{"compound": "monoclinic MgV4O8", "space_group": "C2", "method": "r2SCAN+U", "AFM ordering temperature (TN) [K]": 78, "T_MFA [K]": 195, "Weiss temperature [K]": 37, "magnon bandwidth [meV]": 144, "maximum magnon velocity [km s⁻¹]": 8.5, "minimum spin-wave velocity [km s⁻¹]": 3.7}
{"compound": "tetragonal Bi2SF4", "space_group": "P42/mnm", "method": "r2SCAN", "heat of formation [eV atom⁻¹]": -2.04}
{"compound": "Cu2TiO5", "space_group": "Pnnm", "method": "r2SCAN", "heat of formation [eV atom⁻¹]": -1.49}
{"compound": "orthorhombic CsTbCdSe3", "space_group": "Cmcm", "system": "at 600 K", "method": "r2SCAN+rVV10", "κ_lat [W/m-K]": 0.64, "lattice thermal conductivity without isotope scattering [W/m-K]": 0.64, "lattice thermal conductivity of a polycrystal with 100 nm grains [W/m-K]": 0.57, "phononic thermal diffusivity [mm²/s]": 0.49, "ρc_v [MJ/(m³ K)]": 1.32, "heat-capacity-weighted anharmonic linewidth (% of frequency)": 4.5}
{"compound": "tetragonal Ca3BN3", "space_group": "P4/mmm", "method": "r2SCAN", "elastic constant C11 [GPa]": 178, "elastic constant C12 [GPa]": 37.3, "elastic constant C13 [GPa]": 49.6, "elastic constant C33 [GPa]": 160, "elastic constant C44 [GPa]": 9.7, "elastic constant C66 [GPa]": 61.2}
{"compound": "orthorhombic LiY2Ti2O5S2", "space_group": "Immm", "method": "r2SCAN", "interband imaginary permittivity ε″ at 3 eV": 1.1, "interband imaginary permittivity ε″ at 5 eV": 5.5}
{"compound": "tetragonal CsLi2Ca2Br7", "space_group": "I4/mmm", "method": "r2SCAN+rVV10", "hole eff. mass (ab plane) [m_e]": 1.4}
{"compound": "La2YScSe6", "space_group": "P21/c", "method": "r2SCAN+rVV10", "mean La on-site force constant [N/m]": 96, "mean Y on-site force constant [N/m]": 139, "mean Sc on-site force constant [N/m]": 121, "mean Se on-site force constant [N/m]": 94}
{"compound": "orthorhombic TlNb3VCl11", "space_group": "Pnma", "method": "HSE06", "calculated energy band gap [eV]": 1.25}
{"compound": "monoclinic Ba3Au2In4", "space_group": "C2/m", "method": "r2SCAN", "Fermi-level DOS including spin-orbit effects [per eV per atom]": 0.63}
{"compound": "NaAl(AsO4)F", "space_group": "C2/c", "method": "r2SCAN shifted to the HSE06 gap", "direct-transition absorption onset at α = 1 × 10⁴ cm⁻¹ [eV]": 6.86, "calculated onset–gap separation (E_onset − E_gap) [eV]": 0.85, "direct-transition absorption onset at α = 10 × 10⁴ cm⁻¹ [eV]": 7.20, "direct contribution to the absorption coefficient at 589 nm [per μm]": 0.00, "ideal solar conversion efficiency of a 0.5 micron thick PV cell without phonon-assisted absorption [%]": 0.0}
{"compound": "Ag2CoV2Te6", "space_group": "C2/m", "method": "r2SCAN+rVV10", "Fermi-level DOS including spin-orbit effects [per eV per atom]": 0.33}
{"compound": "HfZrO4", "space_group": "Pc", "system": "Mg on Hf's site next to Mg on Hf's site, an ordered alloy", "method": "r2SCAN", "remark": "Mg_Hf–Mg_Hf(-4) can rearrange into a lower defect; Mg_Hf–Mg_Hf(-4) may not be converged", "binding energy for (Mg_Hf-Mg_Hf)^{4-} formed from Mg_Hf^{2-} + Mg_Hf^{2-} (positive if bound) [eV]": -0.57}
{"compound": "monoclinic Ca4AuIn", "space_group": "P21/m", "method": "r2SCAN", "Ca 3d partial density of states at the Fermi level per eV per Ca atom": 0.50, "Au 5d partial density of states at the Fermi level per eV per Au atom": 0.031, "In 5s partial density of states at the Fermi level per eV per In atom": 0.022, "In 5p partial density of states at the Fermi level per eV per In atom": 1.03}
{"compound": "BaPdS2(010) [Cmcm] on a sodium chloride (110) [Fm-3m] substrate, coincidence cell 2", "method": "r2SCAN+rVV10", "separation work [J m-2]": 0.705, "minimum atom–atom distance between film and substrate [Å]": 2.82, "interfacial dipole shift [eV]": -0.730}
{"compound": "tetragonal Ag5Cu3", "space_group": "I4mm", "method": "r2SCAN", "lattice constant a [Å]": 3.983, "unit cell dimension c [Å]": 15.27, "mass per unit volume [g cm⁻³]": 10.01, "nearest-neighbor distance averaged over all atoms [Å]": 2.668}